CuPbSiP3 (Cm)
functional: r²SCAN
unit cell volume: 500.0 Å³
number of formula units Z: 4

CsTlSn2Te6 (P1)
functional: r²SCAN
conventional cell volume: 446.1 Å³
number of formula units Z: 1
volume per atom: 44.61 Å³

LiBaF3 (Pm-3m)
functional: PET-OMat-S (machine-learned potential)
conventional cell volume: 66.30 Å³
number of atoms in the cell: 5

Bi2TlO4F (C2/m)
functional: LDA
cell volume V (Z = 2): 227.9 Å³